Pt2Mo2Ti3Ta (space group #107); PET-OMAD-S (machine-learned potential); volume of the unit cell 249.0 Å³; number of atoms in the cell 16; volume per atom 15.56 Å³
B1 InN; GFN1-xTB (tight binding); volume of the unit cell (Z = 4) 114.9 Å³
Rb2MnF5 (space group P4/mmm); GGA-PBE; unit cell volume (8 atoms) 160.9 Å³
Ta4ZrAs (space group #129); GGA-PBEsol; volume of the conventional unit cell (Z = 2) 220.3 Å³; volume per atom 18.36 Å³
Ta2NdRbO6 (space group #190); r2SCAN meta-GGA; volume of the unit cell (Z = 2) 271.0 Å³
AlTa2C MAX phase; GGA-PBEsol; unit cell volume 113.1 Å³; number of formula units Z 2; volume per atom 14.14 Å³
SrYGa (space group P4/nmm); r2SCAN meta-GGA; unit cell volume 195.2 Å³; number of atoms in the cell 6
AgCu4Pd (space group #216); EAM (force field); volume of the unit cell (24 atoms) 324.7 Å³; volume per atom 13.53 Å³
ilmenite-type SnMgO3 (space group #148); HSE06 hybrid DFT; unit cell volume (hexagonal axes) 337.5 Å³; number of atoms in the cell 30
BiAgCa (space group #62); PBEsol0; unit-cell volume 308.7 Å³; number of formula units Z 4; volume per atom 25.72 Å³
rhombohedral Al4C3 (space group R-3m); r2SCAN meta-GGA; unit-cell volume (hexagonal axes, 21 atoms) 240.0 Å³; volume per atom 11.43 Å³
LiLaSnSi (space group Cmcm); r2SCAN meta-GGA; unit cell volume (Z = 4) 357.0 Å³